Computed values

| Crystal | Space group | experiment | Theory | Result |
|---|---|---|---|---|
| Ni4PdAlAs | P4/mmm | - | r2SCAN | E_hull 11 meV atom⁻¹; atomization energy per atom 4.57 eV atom⁻¹; density of states at the Fermi level 0.15 per eV per atom; band value of the electronic specific heat coefficient 2.38 mJ/(mol K²); calculated density 8.38 g/cm3 |
| Bi4SnSr2 | I4/mmm | - | r2SCAN+rVV10 | E_hull 91 meV atom⁻¹; atomization energy per atom 3.04 eV atom⁻¹; density of states at the Fermi level 0.45 per eV per atom; band value of the electronic specific heat coefficient 7.35 mJ/(mol K²); calculated density 7.91 g/cm3; formation energy per atom including spin-orbit coupling -0.536 eV atom⁻¹ |
| Na8K3Cs | P3m1 | - | r2SCAN | E_hull 4 meV atom⁻¹; atomization energy per atom 0.99 eV atom⁻¹; density of states at the Fermi level 0.56 per eV per atom; band value of the electronic specific heat coefficient 16.0 mJ/(mol K²); calculated density 1.16 g/cm3 |
| Nb2TaTiC4 | P2/m | - | r2SCAN | E_hull 6 meV atom⁻¹; atomization energy per atom 7.76 eV atom⁻¹; density of states at the Fermi level 0.34 per eV per atom; band value of the electronic specific heat coefficient 6.40 mJ/(mol K²); calculated density 8.77 g/cm3; formation energy per atom including spin-orbit coupling -0.767 eV atom⁻¹ |
| Zn3Ag4Mg4 | I4/mmm | - | r2SCAN | E_hull 57 meV atom⁻¹; atomization energy per atom 2.19 eV atom⁻¹; density of states at the Fermi level 0.27 per eV per atom; band value of the electronic specific heat coefficient 7.0 mJ/(mol K²); calculated density 6.39 g/cm3 |
| PtEuGe | P2_13 | - | r2SCAN | E_hull 0.0 meV atom⁻¹; atomization energy per atom 4.93 eV atom⁻¹; density of states at the Fermi level 0.46 per eV per atom; band value of the electronic specific heat coefficient 3.27 mJ/(mol K²); calculated density 10 g/cm3; formation energy per atom including spin-orbit coupling -1.005 eV atom⁻¹ |
| RuCoBaAs2 | I-4m2 | - | r2SCAN | E_hull 13 meV atom⁻¹; atomization energy per atom 4.47 eV atom⁻¹; density of states at the Fermi level 0.44 per eV per atom; band value of the electronic specific heat coefficient 5.15 mJ/(mol K²); calculated density 7.24 g/cm3 |
| Fe7MnCa3Sr5O24 | Cm | - | r2SCAN+U | E_hull 19 meV atom⁻¹; density of states at the Fermi level 0.10 per eV per atom; band value of the electronic specific heat coefficient 9.2 mJ/(mol K²); calculated density 5.17 g/cm3 |
| Cu4HfMg | F-43m | - | r2SCAN | E_hull 8 meV atom⁻¹; atomization energy per atom 4.09 eV atom⁻¹; density of states at the Fermi level 0.28 per eV per atom; band value of the electronic specific heat coefficient 4.02 mJ/(mol K²); calculated density 8.96 g/cm3; formation energy per atom including spin-orbit coupling -0.146 eV atom⁻¹ |
| Y2CH2 | P-3m1 | - | r2SCAN | E_hull 0.0 meV atom⁻¹; atomization energy per atom 4.78 eV atom⁻¹; density of states at the Fermi level 0.06 per eV per atom; band value of the electronic specific heat coefficient 0.65 mJ/(mol K²); calculated density 4.56 g/cm3 |
| InSbS2 | R-3m | - | r2SCAN+rVV10 | E_hull 107 meV atom⁻¹; atomization energy per atom 3.35 eV atom⁻¹; density of states at the Fermi level 0.15 per eV per atom; band value of the electronic specific heat coefficient 1.40 mJ/(mol K²); calculated density 5.08 g/cm3; formation energy per atom including spin-orbit coupling -0.444 eV atom⁻¹ |
| HfAuZn | P-6m2 | - | r2SCAN | E_hull 50 meV atom⁻¹; atomization energy per atom 4.17 eV atom⁻¹; density of states at the Fermi level 0.60 per eV per atom; band value of the electronic specific heat coefficient 4.23 mJ/(mol K²); calculated density 14.01 g/cm3; formation energy per atom including spin-orbit coupling -0.447 eV atom⁻¹ |
| Pd6Ca2As | C2/m | - | r2SCAN | E_hull 60 meV atom⁻¹; atomization energy per atom 4.17 eV atom⁻¹; density of states at the Fermi level 0.43 per eV per atom; band value of the electronic specific heat coefficient 9.09 mJ/(mol K²); calculated density 8.13 g/cm3 |
| Ga2PtCa2 | C2/m | - | r2SCAN | E_hull 39 meV atom⁻¹; atomization energy per atom 3.90 eV atom⁻¹; density of states at the Fermi level 0.52 per eV per atom; band value of the electronic specific heat coefficient 6.10 mJ/(mol K²); calculated density 6.09 g/cm3; formation energy per atom including spin-orbit coupling -0.787 eV atom⁻¹ |
| Co4YSi6 | I-42m | - | r2SCAN | E_hull 106 meV atom⁻¹; atomization energy per atom 5.10 eV atom⁻¹; density of states at the Fermi level 0.42 per eV per atom; band value of the electronic specific heat coefficient 11.0 mJ/(mol K²); calculated density 5.47 g/cm3 |
| Ga3AgPd4Ca2 | P-4m2 | - | r2SCAN | E_hull 59 meV atom⁻¹; atomization energy per atom 3.87 eV atom⁻¹; density of states at the Fermi level 0.37 per eV per atom; band value of the electronic specific heat coefficient 8.6 mJ/(mol K²); calculated density 7.21 g/cm3 |
| BaY2Si6 | P6/mmm | - | r2SCAN | E_hull 159 meV atom⁻¹; atomization energy per atom 4.68 eV atom⁻¹; density of states at the Fermi level 0.48 per eV per atom; band value of the electronic specific heat coefficient 10.17 mJ/(mol K²); calculated density 4.24 g/cm3 |
| Ir2NbTa | P4/mmm | - | r2SCAN | E_hull 15 meV atom⁻¹; atomization energy per atom 7.78 eV atom⁻¹; density of states at the Fermi level 0.73 per eV per atom; band value of the electronic specific heat coefficient 6.88 mJ/(mol K²); calculated density 17.25 g/cm3; formation energy per atom including spin-orbit coupling -0.619 eV atom⁻¹ |
| GaIrNiFe | F-43m | - | r2SCAN | E_hull 32 meV atom⁻¹; atomization energy per atom 5.11 eV atom⁻¹; density of states at the Fermi level 0.86 per eV per atom; band value of the electronic specific heat coefficient 8.08 mJ/(mol K²); calculated density 12.18 g/cm3; formation energy per atom including spin-orbit coupling -0.279 eV atom⁻¹ |
| MnLi3Sb4O12 | P1 | - | r2SCAN+U | E_hull 74 meV atom⁻¹; density of states at the Fermi level 0.07 per eV per atom; band value of the electronic specific heat coefficient 3.2 mJ/(mol K²); calculated density 5.71 g/cm3; formation energy per atom including spin-orbit coupling -1.823 eV atom⁻¹ |
| In3CuPd2La3 | P-62m | - | r2SCAN | E_hull 0.0 meV atom⁻¹; atomization energy per atom 4.22 eV atom⁻¹; density of states at the Fermi level 0.62 per eV per atom; band value of the electronic specific heat coefficient 13.23 mJ/(mol K²); calculated density 8.02 g/cm3 |
| LaOs4B4 | P42/n | - | r2SCAN | E_hull 0.0 meV atom⁻¹; atomization energy per atom 7.23 eV atom⁻¹; density of states at the Fermi level 0.68 per eV per atom; band value of the electronic specific heat coefficient 14.40 mJ/(mol K²); calculated density 13.47 g/cm3; formation energy per atom including spin-orbit coupling -0.425 eV atom⁻¹ |
| NiV12Ge3 | Pmmm | - | r2SCAN | E_hull 15 meV atom⁻¹; atomization energy per atom 4.84 eV atom⁻¹; density of states at the Fermi level 1.14 per eV per atom; band value of the electronic specific heat coefficient 43.2 mJ/(mol K²); calculated density 7.03 g/cm3 |
| IrZr3N | Cmcm | - | r2SCAN | E_hull 0.0 meV atom⁻¹; atomization energy per atom 7.07 eV atom⁻¹; density of states at the Fermi level 0.50 per eV per atom; band value of the electronic specific heat coefficient 5.85 mJ/(mol K²); calculated density 9.41 g/cm3; formation energy per atom including spin-orbit coupling -1.272 eV atom⁻¹ |
| Au3PdHf2 | P4mm | - | r2SCAN | E_hull 0.0 meV atom⁻¹; atomization energy per atom 5.24 eV atom⁻¹; density of states at the Fermi level 0.23 per eV per atom; band value of the electronic specific heat coefficient 3.24 mJ/(mol K²); calculated density 16.28 g/cm3; formation energy per atom including spin-orbit coupling -0.755 eV atom⁻¹ |
| SnGa8In3 | P3m1 | - | r2SCAN | E_hull 141 meV atom⁻¹; atomization energy per atom 2.62 eV atom⁻¹; density of states at the Fermi level 0.38 per eV per atom; band value of the electronic specific heat coefficient 10.7 mJ/(mol K²); calculated density 6.72 g/cm3; formation energy per atom including spin-orbit coupling 0.143 eV atom⁻¹ |
| CuYFrS3 | Cmcm | - | r2SCAN+rVV10 | E_hull 27 meV atom⁻¹; density of states at the Fermi level 0.36 per eV per atom; band value of the electronic specific heat coefficient 5.10 mJ/(mol K²); calculated density 4.88 g/cm3; formation energy per atom including spin-orbit coupling -1.492 eV atom⁻¹ |
| Al4Ga3AuBa2 | P-4m2 | - | r2SCAN | E_hull 31 meV atom⁻¹; atomization energy per atom 3.51 eV atom⁻¹; density of states at the Fermi level 0.39 per eV per atom; band value of the electronic specific heat coefficient 9.1 mJ/(mol K²); calculated density 5.78 g/cm3; formation energy per atom including spin-orbit coupling -0.476 eV atom⁻¹ |
| Ti6Co2Rh | Immm | - | r2SCAN | E_hull 94 meV atom⁻¹; atomization energy per atom 5.09 eV atom⁻¹; density of states at the Fermi level 0.88 per eV per atom; band value of the electronic specific heat coefficient 18.72 mJ/(mol K²); calculated density 6.21 g/cm3 |
| PdSe2 | C2/m | PdSe2 (distorted pyrite-type orthorhombic, Pbca): density = 6.77 g/cm³ | r2SCAN | E_hull 44 meV atom⁻¹; atomization energy per atom 3.33 eV atom⁻¹; density of states at the Fermi level 0.47 per eV per atom; band value of the electronic specific heat coefficient 3.33 mJ/(mol K²); calculated density 7.10 g/cm3 |
| RbTl2Cu2F7 | I4/mmm | - | r2SCAN | E_hull 25 meV atom⁻¹; atomization energy per atom 3.65 eV atom⁻¹; density of states at the Fermi level 0.15 per eV per atom; band value of the electronic specific heat coefficient 4.3 mJ/(mol K²); calculated density 6.76 g/cm3; formation energy per atom including spin-orbit coupling -2.049 eV atom⁻¹ |
| Sn3InNi12 | P4/mmm | - | r2SCAN | E_hull 23 meV atom⁻¹; atomization energy per atom 4.36 eV atom⁻¹; density of states at the Fermi level 0.63 per eV per atom; band value of the electronic specific heat coefficient 23.5 mJ/(mol K²); calculated density 9.70 g/cm3; formation energy per atom including spin-orbit coupling -0.106 eV atom⁻¹ |